First-principles data

PET-OMat-S (machine-learned potential) run on InAl7N8 in P4/mmm finished: cell volume V = 146.2 Å³, number of formula units Z = 1
PET-OMat-S (machine-learned potential) run on L12 TaIr3 finished: cell volume V (Z = 1) = 60.43 Å³
DFT (PBEsol) run on Ga6As5N in P31m finished: cell volume V (Z = 1) = 243.3 Å³
DFT-LDA run on InGaN2 in P-4m2 finished: cell volume V = 52.54 Å³, number of formula units Z = 1
DFT-LDA run on Rb2PdClF2Br in Amm2 finished: cell volume V (14 atoms) = 315.1 Å³
MACE-MPA-0 (machine-learned potential) run on Ir2PdPtO8 in Immm finished: cell volume V (Z = 2) = 269.8 Å³
r2SCAN meta-GGA run on Ti8FeZn3 in P4/mmm finished: cell volume V (Z = 1) = 186.7 Å³, volume per atom = 15.56 Å³
r2SCAN meta-GGA run on LiAg2Ge in Fm-3m finished: cell volume V (16 atoms) = 257.2 Å³
HSE06 hybrid DFT run on KTlF4 in P3121 finished: cell volume V (36 atoms) = 618.5 Å³
r2SCAN meta-GGA run on ScNi4Sn in F-43m finished: cell volume V = 319.7 Å³, number of atoms in the cell = 24
DFT (PBEsol) run on BaHN in I4mm finished: cell volume V = 100.6 Å³, number of atoms in the cell = 6
r2SCAN meta-GGA run on Pd5Hf in Cmmm finished: cell volume V (Z = 2) = 186.7 Å³
DFT (PBEsol) run on TaNbP2 in Pmm2 finished: cell volume V = 123.9 Å³, number of atoms in the cell = 8
PET-OMAD-S (machine-learned potential) run on Au2HgSiSeTe3 in P1 finished: cell volume V (Z = 2) = 463.7 Å³
optB88-vdW run on Rb3KBr4F4 in Amm2 finished: cell volume V = 620.2 Å³, number of formula units Z = 2
r2SCAN meta-GGA run on ThSnF6 in P3 finished: cell volume V (8 atoms) = 137.1 Å³
MS2 run on spinel Ge3N4 finished: cell volume V (56 atoms) = 549.9 Å³
r2SCAN meta-GGA run on LaRhHg2 in Cmcm finished: cell volume V = 364.3 Å³, number of atoms in the cell = 16
r2SCAN meta-GGA run on Y3InN4 in Pmn21 finished: cell volume V (Z = 10) = 1195 Å³
PBE+U run on Co2FeAl3O8 in R-3m finished: cell volume V (hexagonal axes, 42 atoms) = 423.4 Å³
DFT-LDA run on CuAlSn2O6 in R3 finished: cell volume V (hexagonal axes) = 317.7 Å³, number of atoms in the cell = 30, volume per atom = 10.59 Å³
DFT (PBEsol) run on TiAu5 in Cmmm finished: cell volume V = 201.5 Å³, number of atoms in the cell = 12
r2SCAN meta-GGA run on Th2Ru12As7 in P-6 finished: cell volume V (21 atoms) = 331.0 Å³, volume per atom = 15.76 Å³
r2SCAN meta-GGA run on LuCu3(BO3)2 in R-3 finished: cell volume V (hexagonal axes, 36 atoms) = 396.4 Å³